Simulation summary

Crystal  Space group  Functional  Result
AlGaNAs  Pmm2  GGA-PBE  cell volume 66.86 Å³; number of formula units Z 1
NbNi2Pd  I4/mmm  r2SCAN+rVV10  conventional cell volume 104.5 Å³; number of formula units Z 2
Cs2Mg2SbAs  P4mm, no. 99  r2SCAN+rVV10  conventional cell volume 197.2 Å³; number of formula units Z 1
LiNiO2  I41/amd, no. 141  r2SCAN+U  volume of the unit cell (Z = 4) 131.8 Å³; volume per atom 8.240 Å³
wurtzite CdS  -  r2SCAN+D3(BJ)  volume of the unit cell 99.88 Å³; number of atoms in the cell 4
MgZnSe2  I-42d  LDA  unit cell volume 373.8 Å³; number of formula units Z 4; volume per atom 23.36 Å³
BaSrCuGe  R3m, no. 160  optB88-vdW  conventional cell volume (hexagonal axes, Z = 3) 415.4 Å³; volume per atom 34.62 Å³
TlPo  Fm-3m, no. 225  GGA-PBEsol  cell volume V (8 atoms) 266.7 Å³
MgHg2Se2Te  Imm2, no. 44  PET-OMat-S (machine-learned potential)  unit cell volume 379.7 Å³; number of atoms in the cell 12
YZrAl6  P-6m2, no. 187  GGA-PBEsol  unit cell volume (Z = 1) 143.7 Å³; volume per atom 17.97 Å³
Rb2TaNbO6  I4mm, no. 107  GGA-PBE  cell volume 340.0 Å³; number of formula units Z 2; volume per atom 17.00 Å³
Hf2Au3Al3  Amm2, no. 38  SevenNet-0 (machine-learned potential)  cell volume 282.8 Å³; number of atoms in the cell 16
Ac2Th2O6Te  Cmcm, no. 63  r²SCAN  unit cell volume (Z = 4) 848.3 Å³; volume per atom 19.28 Å³
Pb2TiRuO6  P4/mmm  GGA-PBE  cell volume V 126.4 Å³; number of atoms in the cell 10; volume per atom 12.64 Å³
BaMgNi2O6  R-3, no. 148  r²SCAN  cell volume V (hexagonal axes) 399.6 Å³; number of atoms in the cell 30
Na4AuI2Cl  P2/m, no. 10  MACE-MPA-0+D3(BJ) (machine-learned potential)  volume of the unit cell (Z = 1) 225.0 Å³; volume per atom 28.13 Å³